First-principles data

Ba2FeWO6 [No. 225]
functional: r2SCAN
net spin moment: 0.4 Bohr magnetons per atom

C8H11ClCuN2O3S [P-1]
functional: r2SCAN+rVV10
net spin moment: 0.0 Bohr magnetons per atom

Ti3Ag2Ge3 [No. 63]
functional: r2SCAN
remark: the magnetic order is undecided
net spin moment: 0.0 Bohr magnetons per atom

Ag4CuPd3O8 [C2/m]
functional: r2SCAN
net spin moment: 0.0 Bohr magnetons per atom

Ca2VPt4Ge3 [No. 115]
functional: r2SCAN
net spin moment: 0.0 Bohr magnetons per atom

V3Zn [No. 65]
functional: r2SCAN
net spin moment: 0.0 Bohr magnetons per atom

MgFe2O4 [No. 63]
functional: r2SCAN+U
net spin moment: 0.0 Bohr magnetons per atom
measured: MgFe2O4 (spinel, Fd-3m): saturation moment per atom 0.157 μB (0 K)

Cs2Mo3O10 [No. 15]
functional: r2SCAN
net spin moment: 0.0 Bohr magnetons per atom

Eu2PtN2 [No. 139]
functional: r2SCAN
net spin moment: 2.4 Bohr magnetons per atom

MoMn2Al [Fm-3m], -3% biaxial strain in the (001) plane
functional: LDA (VWN)
net spin moment: 0.3 Bohr magnetons per atom

Gd2Co2B3C [No. 1], pressure: 1.5 GPa
functional: HSE06
net spin moment: 2.1 Bohr magnetons per atom

MoO(PO4) [No. 9]
functional: r2SCAN+U
net spin moment: 0.0 Bohr magnetons per atom

Sn3VO5 [Pmmn]
functional: r2SCAN
net spin moment: 0.0 Bohr magnetons per atom

KPd3Te4 [No. 42]
functional: r2SCAN+rVV10
net spin moment: 0.0 Bohr magnetons per atom

Ni3MoO4(TeO3)2 [No. 19]
functional: r2SCAN+U
net spin moment: 0.0 Bohr magnetons per atom

UFe2Si2 [No. 139]
functional: LDA
net spin moment: 0.0 Bohr magnetons per atom

La2RuCu3Sn4 [No. 115]
functional: r2SCAN
net spin moment: 0.0 Bohr magnetons per atom

LiMnPuO6 [No. 163]
functional: r2SCAN+U
net spin moment: 0.4 Bohr magnetons per atom

BaCo2F6 [No. 162], uniaxially strained by +2.4% along [11-20], zero transverse strain
functional: AM05+U
net spin moment: 0.7 Bohr magnetons per atom

CuMoFe2Pt4 [P4/mmm], -0.75% biaxial strain in the (001) plane
functional: TM
net spin moment: 0.9 Bohr magnetons per atom

D023 MnPd3 [I4/mmm], -3% biaxial strain in the (001) plane
functional: PBEsol
net spin moment: 1.1 Bohr magnetons per atom

Fe3CoSi4 [No. 146], under biaxial strain of +2.4% in the (0001) plane
functional: OFR2
net spin moment: 0.4 Bohr magnetons per atom

ordered Bi2Te0.5Se2.5 [No. 164]
functional: r2SCAN+rVV10
net spin moment: 0.0 Bohr magnetons per atom

MgFeO2 [No. 123]
functional: rev-vdW-DF2
net spin moment: 1.0 Bohr magnetons per atom

NaZr4Al3C5Bi2 [P-6m2]
functional: r2SCAN
net spin moment: 0.0 Bohr magnetons per atom

RuOF [P41212]
functional: r2SCAN
net spin moment: 0.0 Bohr magnetons per atom

RuAuF6 [No. 148]
functional: vdW-DF-C09
remark: not the ground state
net spin moment: 0.4 Bohr magnetons per atom

PuOs4P12 [Im-3]
functional: r2SCAN
net spin moment: 0.3 Bohr magnetons per atom

NaPrTiO4 [No. 129], (1 0 0)-oriented surface, thickness t = 3.7 Å
functional: r2SCAN
net spin moment: 0.3 Bohr magnetons per atom

Zr5Co2Ga [No. 140]
functional: r2SCAN
net spin moment: 0.0 Bohr magnetons per atom

CsBa7Ir12O36(O2) [No. 146]
functional: r2SCAN
net spin moment: 0.0 Bohr magnetons per atom

TlNb6Se8 [No. 147]
functional: r2SCAN
net spin moment: 0.0 Bohr magnetons per atom